Calculated properties

[HSE06 + spin-orbit coupling] Nb2O3 (diniobium trioxide) (space group C2/c): Seebeck coefficient S of the undoped material at 300 K along the principal axis of lowest conductivity = 3 μV/K, Seebeck coefficient S of the undoped material at 600 K along the principal axis of lowest conductivity = 0 μV/K, Seebeck coefficient S of the undoped material at 900 K along the principal axis of lowest conductivity = -4 μV/K
[r2SCAN] RuSeSi (space group Pmn21): ρ = 6.99 g cm⁻³, decomposition energy (negative if stable) = 172 meV atom⁻¹, atomisation energy per atom = 4.92 eV/atom
[r2SCAN+rVV10] nickel manganese telluride Ni3MnTe8 (space group C2/m): N_3d(EF) of Ni in states/(eV·Ni atom) = 0.51, N_3d(EF) of Mn in states/(eV·Mn atom) = 0.42, N_5s(EF) of Te in states/(eV·Te atom) = 0.022, N_5p(EF) of Te in states/(eV·Te atom) = 0.44
[r2SCAN] NSb2Zr6 (space group C2/m): zz component of the Sb electric-field-gradient tensor in its principal axis system = 6.35 ×10²¹ V/m², quadrupole asymmetry parameter for antimony = 0.02, modulus of the antimony nuclear quadrupole coupling e²Qq/h = 83.3 MHz, highest ν_NQR(Sb) = 25.0 MHz, zz component of the N electric-field-gradient tensor in its principal axis system = 1.02 ×10²¹ V/m², quadrupole asymmetry parameter for nitrogen = 0.43
[r2SCAN] BaPdIn4 intermetallic (space group Pmma): zz component of the Ba electric-field-gradient tensor in its principal axis system = -4.76 ×10²¹ V/m², quadrupole asymmetry parameter for barium = 0.54, modulus of the barium nuclear quadrupole coupling e²Qq/h = 27.2 MHz, highest ν_NQR(Ba) = 14.2 MHz, zz component of the Pd electric-field-gradient tensor in its principal axis system = 1.56 ×10²¹ V/m², quadrupole asymmetry parameter for palladium = 0.49
[r2SCAN] CaMg14Hf intermetallic (space group P-6m2): zz component of the Ca electric-field-gradient tensor in its principal axis system = 1.99 ×10²¹ V/m², quadrupole asymmetry parameter for calcium = 0.00, modulus of the calcium nuclear quadrupole coupling e²Qq/h = 1.96 MHz, highest ν_NQR(Ca) = 0.420 MHz, zz component of the Hf electric-field-gradient tensor in its principal axis system = 6.64 ×10²¹ V/m², quadrupole asymmetry parameter for hafnium = 0.00
[r2SCAN] La2Y3Ga4 intermetallic (space group P21/c): C11 = 98.3 GPa, C12 = 49.4 GPa, C13 = 37.5 GPa, C22 = 95.8 GPa, C23 = 40.3 GPa, C33 = 91.3 GPa
[HSE06] monoclinic hafnium(IV) oxide, diffusion of interstitial C, -2 charge state (remark: this method missed its lab check): hopping barrier within the (1 0 0) plane = 2.12 eV
[LDA] Ag2GeS4Sb (space group Pmn21): DOS within ~0.4 eV of EF = 0.151 states/eV per atom
[r2SCAN] (010)-oriented double perovskite La2MgO6Pt surface, 2 O termination above La, from the bulk band edges: surface ionization potential (IP) = 5.44 eV
[r2SCAN] Ge2IrLa5N (space group Cmc21): ρ = 7.48 g cm⁻³
[r2SCAN+rVV10 shifted to the HSE06 gap] C12H13ClO (space group Cc): b-axis refractive index at 589 nm = 1.66, principal refractive index at 589 nm (27° from a) = 1.72, refractive index at 56° from [001] at a wavelength of 589 nm = 2.07
[r2SCAN] MoGaAl intermetallic (space group P-1): Al 3p orbital occupancy per atom = 2.0, normalized first moment of the occupied Al 3p projected density of states about EF = -3.74 eV
[WC] Cu2GaSi (space group P4/mmm) (remark: doubtful: it includes the strain energy of another functional's geometry): formation energy = 0.06 eV/atom
[r2SCAN] Ba2Zn3 intermetallic (space group Immm): bare Drude plasma energy = 3.32 eV, smallest principal Drude plasma energy ħω_p = 2.30 eV, energy of the lowest plasmon mode = 9.24 eV, plasmonic quality factor −ε1/ε2 at 633 nm = 0.58, total solar absorptance of an opaque surface = 42 %, luminous transmittance of a 10 nm thick film = 41 %
[r2SCAN+rVV10] Sb2Se4V (space group C2/m), 300 K: lattice thermal conductivity (kL) = 2.0 W/m-K, lattice contribution to thermal conductivity in the isotopically pure limit = 2.1 W/m-K, phonon thermal conductivity κph in grains of size 100 nm = 1.6 W/m-K, lattice thermal diffusivity (D_lat) = 1.3 mm²/s, isochoric heat capacity Cv = 1.52 MJ/(m³ K), heat-capacity-weighted phonon–phonon linewidth in per cent of frequency = 1.9
[PET-OMat-S (machine-learned potential)] scandium indium nitride ScIn2N3 (space group Imm2): min. optical phonon freq. at Γ (imag. as negative) = 106.3 cm-1
[r2SCAN] gallium hafnium nitride GaHf6N3 (space group P21/m): formation energy = -1.26 eV/atom
[PBEsol] V46PbBi intermetallic (space group P4/mmm): theoretical E_gap = 0.00 eV
[r2SCAN+rVV10] amorphous Si–Al–O–N (24.1 at.% Si, 12.4 at.% Al, 56.5 at.% O and 7 at.% N) (remark: a learned potential made the glass): electronic dielectric constant = 2.51, zero-frequency dielectric constant = 5.57
[r2SCAN] BaBiO6SbSr (space group R3): theoretical minimum direct band gap = 3.31 eV, theoretical SOC-corrected band gap = 2.27 eV
[r2SCAN+rVV10] CuBr(110) on an AlGaAs2(112) [zincblende (110)] substrate, fit 2 (remark: not checked against measurements): valence band offset of CuBr with respect to AlGaAs2 = 0.29 eV, conduction band offset of CuBr with respect to AlGaAs2 = -0.22 eV
[HSE06] barium palladium antimonide BaPdSb (space group P-6m2): DOS within ~0.2 eV of EF = 0.428 states/eV per atom, mean Fermi velocity ⟨vF⟩ = 6.570 10⁵ m/s
[r2SCAN+rVV10] TiC(100) covered by ferroelectric orthorhombic HfO2(100) (remark: this method missed its lab check): bulk static dielectric constant of the film material along the film normal = 18.5, optical dielectric constant of the film's bulk crystal along the film normal = 4.67
[r2SCAN] zinc gallium tin nitride ZnGa2SnN4 (space group I-42m), (102) face: γ_surf = 1.86 J m⁻²
[PBEsol+DMFT] Fe7Ni2 intermetallic (space group P-3m1), biaxial ε∥ = +3.6%, (0001) plane: largest long-lived d-shell local moment in the paramagnetic state = 2.220 μB, maximum instantaneous local moment of a d shell = 2.574 μB
[r2SCAN+U] copper tungsten molybdenum oxide Cu4W3MoO16 (space group P1): ⟨q_Bader⟩(Cu) = 1.33 e, ⟨q_Bader⟩(W) = 3.17 e, ⟨q_Bader⟩(Mo) = 2.88 e, ⟨q_Bader⟩(O) = -1.11 e
[r2SCAN] PdPt4Ag4 (space group I4/mmm): V/N = 16.0 Å3/atom
[PBEsol] barium lead oxide BaPb2O3 (space group Immm): min. optical phonon freq. at Γ (imag. as negative) = -207.1 cm-1
[r2SCAN+U] NiGa(BO3)2 (space group P-1): ΘCW = -10 K
[r2SCAN] Ba2Cd(BO3)2 (space group C2/m): electron effective mass mn* (density of states) = 0.48 m_0, Nc at 300 K = 8.3e+18 cm⁻³, E_CB2 − E_CB1 = 1.02 eV, hole effective mass = 1.8 m_0, valence-band density-of-states effective mass = 2.6 m_0, effective valence band density of states (300 K) = 1e+20 cm⁻³
[r2SCAN] zirconium tungsten boride ZrWB4 (space group Cmmm): formation energy = -0.58 eV/atom